Simulation summary

Al6WTaTi4 in C2/m, monoclinic by WC (remark: doubtful: it includes the strain energy of another functional's geometry) -> formation energy -0.32 eV per atom